Within r²SCAN, trigonal Rh2Co7Ni (P3m1) (at a pressure of 20 GPa) is found to have a total magnetic moment per atom of 1.40 Bohr magnetons per atom.
K3Pu3SnSe8 (R-3m) was studied in r2SCAN+rVV10, where its total magnetic moment per atom equals 0.97 Bohr magnetons per atom.
monoclinic Ni2Pd8Al (C2/m) was studied in r²SCAN, where its total magnetic moment per atom equals 0.30 Bohr magnetons per atom.
Within r²SCAN, orthorhombic CoPd6Cu5 (Immm) is found to have a total magnetic moment per atom of 0.24 Bohr magnetons per atom.
monoclinic Sr2MnN2O8 (C2/m) was studied in optPBE-vdW, where its total magnetic moment per atom equals 0.38 Bohr magnetons per atom.
Within r²SCAN, monoclinic CdZnSb3As (P21/c) is found to have a total magnetic moment per atom of 0.00 Bohr magnetons per atom.
Within r2SCAN+U, monoclinic Ba4FeNbO8 (P21/c) is found to have a total magnetic moment per atom of 0.18 Bohr magnetons per atom.
Within r²SCAN, cubic VRh (Pm-3m) is found to have a total magnetic moment per atom of 0.98 Bohr magnetons per atom.
rhombohedral CaCu3Si3GeO12 (R-3) was studied in r2SCAN+rVV10, where its total magnetic moment per atom equals 0.15 Bohr magnetons per atom.
The (010) surface of W2CoNi (C2/m) (6.9 Å film) was studied in r²SCAN, where its total magnetic moment per atom equals 0.37 Bohr magnetons per atom.
Within GGA-PBEsol, trigonal Li5Ga2Al2 (P-3m1) is found to have a total magnetic moment per atom of 0.00 Bohr magnetons per atom.
Within r²SCAN, tetragonal CuFeCrTe4 (P4122) is found to have a total magnetic moment per atom of 0.58 Bohr magnetons per atom.
Cs2Hf2O5 (C2/m) was studied in r²SCAN, where its total magnetic moment per atom equals 0.00 Bohr magnetons per atom.
cubic CrIn12 (Im-3) was studied in HSE12s (remark: not the ground state), where its total magnetic moment per atom equals 0.34 Bohr magnetons per atom.
triclinic Li2CuMgF6 (P1) was studied in r²SCAN, where its total magnetic moment per atom equals 0.10 Bohr magnetons per atom.
Within r2SCAN+rVV10, V5Te4 (C2/m) (remark: the magnetic order is undecided) is found to have a total magnetic moment per atom of 0.00 Bohr magnetons per atom.